{"compound": "cubic perovskite SrNbO3", "method": "PET-OMAD-S (machine-learned potential)", "unit cell volume (Z = 1) [Å³]": 64.98}
{"compound": "tetragonal BaNi2As2", "space_group": "No. 139", "method": "r2SCAN+rVV10", "conventional cell volume [Å³]": 197.7, "number of formula units Z": 2}
{"compound": "K2CuSb", "space_group": "No. 63", "method": "PBE", "cell volume V [Å³]": 535.4, "number of formula units Z": 4}
{"compound": "potassium fluoride (KF)", "space_group": "No. 225", "method": "PBE+D4", "volume of the conventional unit cell [Å³]": 157.1, "number of atoms in the cell": 8}
{"compound": "K2PdO2", "space_group": "No. 71", "method": "r2SCAN", "unit cell volume [Å³]": 160.9, "number of formula units Z": 2}
{"compound": "In5AlP6", "space_group": "No. 6", "method": "HSE06", "cell volume (12 atoms) [Å³]": 296.6}
{"compound": "Mn2CoPtNi2", "space_group": "No. 99", "method": "PET-OMat-S (machine-learned potential)", "volume of the conventional unit cell (6 atoms) [Å³]": 75.01, "volume per atom [Å³]": 12.50}
{"compound": "Nb4C2SeCl2", "space_group": "No. 160", "method": "optB86b-vdW", "unit cell volume (hexagonal axes, 27 atoms) [Å³]": 426.9}
{"compound": "RbCuVS4", "space_group": "I-4", "method": "r2SCAN", "conventional cell volume [Å³]": 349.9, "number of formula units Z": 2, "volume per atom [Å³]": 24.99}
{"compound": "TbRhSn", "space_group": "No. 189", "method": "r2SCAN", "unit cell volume [Å³]": 188.8, "number of formula units Z": 3}
{"compound": "PdCoNiAuIn6", "space_group": "No. 6", "method": "PET-OMat-S (machine-learned potential)", "conventional cell volume (10 atoms) [Å³]": 199.6}
{"compound": "TaSiC2", "space_group": "No. 156", "method": "PBEsol", "unit cell volume (4 atoms) [Å³]": 48.77}
{"compound": "Ta2Mo4CrWN4", "space_group": "No. 107", "method": "r2SCAN", "unit cell volume [Å³]": 288.7, "number of atoms in the cell": 24}
{"compound": "half-Heusler lanthanum platinum bismuthide", "method": "MACE-MPA-0 (machine-learned potential)", "unit cell volume (Z = 4) [Å³]": 335.1, "volume per atom [Å³]": 27.93}
{"compound": "ordered In0.5Al0.5BO3", "space_group": "No. 5", "method": "r2SCAN", "volume of the conventional unit cell (40 atoms) [Å³]": 381.2}
{"compound": "BaSrScAsO6", "space_group": "No. 216", "method": "MACE-MPA-0 (machine-learned potential)", "cell volume (40 atoms) [Å³]": 512.1, "volume per atom [Å³]": 12.80}